Formula	Symmetry	Theory	Result	lab value
monoclinic AgCu2Sc3Se6	P2/m	Boltzmann equation in r²SCAN	relative coherence contribution to the lattice thermal conductivity at room temperature (BTE, r2SCAN) 36.00 %; ratio of maximum to minimum directional lattice thermal conductivity at room temperature from the Boltzmann transport equation with the r2SCAN functional 2.38; smallest principal value of the lattice thermal conductivity tensor at room temperature from the Boltzmann transport equation with r²SCAN 0.47 W m-1 K-1; average relative linewidth ⟨Γ/ω⟩ at room temperature from the r2SCAN phonon Boltzmann equation 6.40 %; average lattice thermal conductivity at room temperature from the Boltzmann transport equation with r2SCAN 0.83 W m-1 K-1	-
wolframite-type gallium orthotantalate	P2/c	Boltzmann equation in r²SCAN	relative coherence contribution to the lattice thermal conductivity at room temperature (BTE, r2SCAN) 4.84 %; ratio of maximum to minimum directional lattice thermal conductivity at room temperature from the Boltzmann transport equation with the r2SCAN functional 1.72; minimum over directions of the r2SCAN lattice thermal conductivity (LTC) at room temperature 6.70 W m-1 K-1; average relative linewidth ⟨Γ/ω⟩ at room temperature from the r2SCAN phonon Boltzmann equation 1.87 %; average lattice thermal conductivity at room temperature from the Boltzmann transport equation with r2SCAN 9.45 W m-1 K-1	-
orthorhombic RaGa4O7	Pnma	Boltzmann equation in r²SCAN	relative coherence contribution to the lattice thermal conductivity at room temperature (BTE, r2SCAN) 27.86 %; average relative linewidth ⟨Γ/ω⟩ at room temperature from the r2SCAN phonon Boltzmann equation 2.71 %	-
tetragonal digallium pentatelluride (Ga2Te5)	I4/m	Boltzmann equation in r²SCAN+rVV10	relative coherence contribution to the lattice thermal conductivity at room temperature (BTE, r2SCAN) 2.00 %; ratio of maximum to minimum directional lattice thermal conductivity at room temperature from the Boltzmann transport equation with the r2SCAN functional 1.68; smallest principal value of the lattice thermal conductivity tensor at room temperature from the Boltzmann transport equation with r²SCAN 2.54 W m-1 K-1; average relative linewidth ⟨Γ/ω⟩ at room temperature from the r2SCAN phonon Boltzmann equation 1.20 %; mean phonon thermal conductivity κph at room temperature calculated using r2SCAN with van der Waals corrections 3.1 W m-1 K-1	-
InSiP	Imm2	Boltzmann equation in r²SCAN+rVV10	relative coherence contribution to the lattice thermal conductivity at room temperature (BTE, r2SCAN) 0.13 %; ratio of maximum to minimum directional lattice thermal conductivity at room temperature from the Boltzmann transport equation with the r2SCAN functional 1.31; smallest principal value of the lattice thermal conductivity tensor at room temperature from the Boltzmann transport equation with r²SCAN 28.19 W m-1 K-1; average relative linewidth ⟨Γ/ω⟩ at room temperature from the r2SCAN phonon Boltzmann equation 0.55 %; mean phonon thermal conductivity κph at room temperature calculated using r2SCAN with van der Waals corrections 31.6 W m-1 K-1	-
Tm6MnSn2S14	P3	Boltzmann equation in r²SCAN	relative coherence contribution to the lattice thermal conductivity at room temperature (BTE, r2SCAN) 21.59 %; mode-averaged phonon linewidth normalized by frequency at room temperature with the r2SCAN meta-GGA 2.7 %	-
NaCl-type strontium monoxide	-	Boltzmann equation in r²SCAN	relative coherence contribution to the lattice thermal conductivity at room temperature (BTE, r2SCAN) 0.83 %; ratio of maximum to minimum directional lattice thermal conductivity at room temperature from the Boltzmann transport equation with the r2SCAN functional 1.00; smallest principal value of the lattice thermal conductivity tensor at room temperature from the Boltzmann transport equation with r²SCAN 13.44 W m-1 K-1; average relative linewidth ⟨Γ/ω⟩ at room temperature from the r2SCAN phonon Boltzmann equation 2.86 %; r2SCAN direction-averaged lattice thermal conductivity κL at room temperature 13.4 W m-1 K-1	thermal conductivity = 5 W/(m K) (cubic, 293 K)
orthorhombic Zn3Ti2O7	Cmc2_1	Boltzmann equation in r²SCAN	relative coherence contribution to the lattice thermal conductivity at room temperature (BTE, r2SCAN) 32.48 %; κL,max/κL,min (r2SCAN, 300 K) 1.13; minimum over directions of the r2SCAN lattice thermal conductivity (LTC) at room temperature 2.73 W m-1 K-1; mode-averaged phonon linewidth normalized by frequency at room temperature with the r2SCAN meta-GGA 4.8 %; average lattice thermal conductivity at room temperature from the Boltzmann transport equation with r2SCAN 2.93 W m-1 K-1	-
monoclinic Er5Rh2O12	C2/m	Boltzmann equation in r²SCAN	relative coherence contribution to the lattice thermal conductivity at room temperature (BTE, r2SCAN) 3.91 %; average relative linewidth ⟨Γ/ω⟩ at room temperature from the r2SCAN phonon Boltzmann equation 1.46 %	-
tetragonal ordered AlSb0.5P0.5	I-42d	Boltzmann equation in r²SCAN+rVV10	relative coherence contribution to the lattice thermal conductivity at room temperature (BTE, r2SCAN) 0.47 %; ratio of maximum to minimum directional lattice thermal conductivity at room temperature from the Boltzmann transport equation with the r2SCAN functional 1.08; smallest principal value of the lattice thermal conductivity tensor at room temperature from the Boltzmann transport equation with r²SCAN 30.18 W m-1 K-1; average relative linewidth ⟨Γ/ω⟩ at room temperature from the r2SCAN phonon Boltzmann equation 0.41 %; average lattice thermal conductivity at room temperature from the Boltzmann transport equation with r2SCAN 31.76 W m-1 K-1	-
inverse perovskite Sr3GeO	Pnma	Boltzmann equation in r²SCAN	relative coherence contribution to the lattice thermal conductivity at room temperature (BTE, r2SCAN) 15.49 %; κL,max/κL,min (r2SCAN, 300 K) 1.08; minimum over directions of the r2SCAN lattice thermal conductivity (LTC) at room temperature 1.93 W m-1 K-1; mode-averaged phonon linewidth normalized by frequency at room temperature with the r2SCAN meta-GGA 2.8 %; average lattice thermal conductivity at room temperature from the Boltzmann transport equation with r2SCAN 2.01 W m-1 K-1	-
orthorhombic niobium(IV) iodide (NbI4)	Cmc2_1	Boltzmann equation in r²SCAN+rVV10	relative coherence contribution to the lattice thermal conductivity at room temperature (BTE, r2SCAN) 8.13 %; ratio of maximum to minimum directional lattice thermal conductivity at room temperature from the Boltzmann transport equation with the r2SCAN functional 6.23; smallest principal value of the lattice thermal conductivity tensor at room temperature from the Boltzmann transport equation with r²SCAN 0.45 W m-1 K-1; average relative linewidth ⟨Γ/ω⟩ at room temperature from the r2SCAN phonon Boltzmann equation 2.14 %; mean phonon thermal conductivity κph at room temperature calculated using r2SCAN with van der Waals corrections 1.29 W m-1 K-1	-